compound	symmetry	system	observed	functional	remark	formation energy per atom [eV/atom]
MnUSe3	Cmcm	-	-	DFT-r2SCAN	-	-1.31
NbNaCs$_2$Se$_4$	Fddd	-	-	r2SCAN+rVV10	-	-1.29
InZn$_4$Y	Cmmm	-	-	DFT-r2SCAN	-	-0.30
RbSmC$_2$O$_6$	C2/c	-	-	DFT-r2SCAN	-	-2.31
Ir$_2$La$_2$CsSi$_8$	Cmmm	-	-	DFT-r2SCAN	-	-0.57
Hf$_2$BC	Amm2	-	-	DFT-HSE06	-	-0.51
CaPdAgSn2	F222	F222 order	-	DFT-r2SCAN	-	-0.47
Cu$_3$AgLa$_2$	Pmm2	-	-	SCAN+rVV10	doubtful: it includes the strain energy of another functional's geometry	-0.23
Ga$_4$Ba$_3$O$_9$	P$\bar{1}$	-	-	PBE0	-	-2.42
MgMoO$_4$ (magnesium molybdate)	P2/c	-	MgMoO4 (C2/m): formation enthalpy = -329.9 kcal/mol (298 K)	DFT-r2SCAN	-	-2.43
fluorite-type copper dialuminide	Fm$\bar{3}$m	-	CuAl2 (I4/mcm): formation enthalpy = -9.75 kcal/mol (298 K)	DFT-r2SCAN	-	-0.21
HfCu7Al5	Imm2	-	-	DFT-r2SCAN	-	-0.30
GaSrF$_5$	C2/c	-	-	DFT-r2SCAN	-	-3.48
Ni$_3$PdCr$_2$P$_3$	Amm2	-	-	TPSS	doubtful: it includes the strain energy of another functional's geometry	-0.50
CsAu(SO4)2	P21/c	-	-	DFT-r2SCAN	-	-1.34
half-Heusler CoZrSb	-	-	-	DFT-r2SCAN	-	-0.78
Bi$_2$Pd$_3$Sb	Cmcm	-	-	DFT-r2SCAN	-	-0.34
Sr4GeS5	I4	-	-	r2SCAN+rVV10	-	-2.00
Sr2SnAsP	P21/m	-	-	r2SCAN+rVV10	-	-0.98
LiNbMoO6	R3	-	-	r2SCANh	-	-2.39
Ag$_3$Pd$_6$Ta	P2$_1$/m	-	-	DFT-r2SCAN	-	-0.23
Pa$_3$CaBa$_4$O$_{12}$	Im$\bar{3}$m	-	-	DFT-r2SCAN	-	-3.50
Sr$_3$GeO$_6$	Pbcn	-	-	DFT-r2SCAN	-	-2.52
Ga$_2$ZnGeO$_6$	R3	-	-	WC	doubtful: it includes the strain energy of another functional's geometry	-1.76
GaPt$_4$Y$_4$	C2/m	-	-	DFT-r2SCAN	-	-1.25
Sc6Sb3AsSe2	C2/m	-	-	DFT-r2SCAN	-	-1.44
AuCd-type PtMo	-	-	-	r2SCAN+D3	-	-0.36
Ni2NbAl	Fm-3m	on the r2SCAN structure	-	RPA	-	-0.42
Sc5Ag4Au	P4/mmm	-	-	DFT-r2SCAN	-	-0.39
Zn$_3$LaCaNaO$_6$	P2$_1$2$_1$2$_1$	-	-	DFT-r2SCAN	-	-2.28
Os$_2$SrRb$_2$O$_7$	I4/mmm	-	-	DFT-r2SCAN	-	-1.74
ZnAu$_5$Sr	I$\bar{4}$m2	-	-	DFT-HSE06	-	-0.41